First-principles data

1. bixbyite In2O3 (space group Ia-3), In vacancy: DFT-HSE06 metastable (−1/0) acceptor level above the valence band 2.13 eV, metastable (−1/0) acceptor level below the conduction band 0.47 eV, metastable (−2/−1) double acceptor level above the valence band 2.35 eV, metastable (−2/−1) double acceptor level below the conduction band 0.25 eV, metastable (−3/−2) triple acceptor level above the valence band 1.77 eV, metastable (−3/−2) triple acceptor level below the conduction band 0.83 eV
2. m-hafnia, pair made of In replacing Hf and S replacing O: DFT-HSE06 (remark: a level of In_Hf–S_O may be missing) metastable (0/+1) donor level above the valence band 2.72 eV, metastable (0/+1) donor level below the conduction band 2.97 eV, metastable (−1/0) acceptor level above the valence band 1.65 eV, metastable (−1/0) acceptor level below the conduction band 4.04 eV
3. sinoite (disilicon dinitride oxide), pair made of Al replacing Si and O on the N site: DFT-r2SCAN metastable (−1/0) acceptor level above the valence band 5.28 eV
4. beta-gallium(III) oxide (space group C2/m), pair made of F replacing O and Sn replacing Ga: DFT-HSE06 metastable (+1/+2) double donor level above the valence band 4.04 eV, metastable (+1/+2) double donor level below the conduction band 0.15 eV, metastable (0/+1) donor level above the valence band 3.55 eV, metastable (0/+1) donor level below the conduction band 0.63 eV
5. cubic cadmium telluride, F replacing Te: DFT-r2SCAN metastable (−1/0) acceptor level above the valence band 0.67 eV
6. tetragonal germania, As replacing Ge: DFT-r2SCAN metastable (−1/0) acceptor level above the valence band 2.59 eV
7. MgO (space group Fm-3m), N on O's site next to a vacancy of O: DFT-HSE06 (remark: N_O–v_O(+5) may not be converged) metastable (+4/+5) transition level above the valence band 0.16 eV, metastable (+4/+5) transition level below the conduction band 6.38 eV
8. zincblende aluminum arsenide (space group F-43m), vacancy on the As sublattice: DFT-r2SCAN metastable (+2/+3) triple donor level above the valence band 0.13 eV, metastable (+1/+2) double donor level above the valence band 0.01 eV, metastable (0/+1) donor level above the valence band 1.14 eV, metastable (−1/0) acceptor level above the valence band 1.11 eV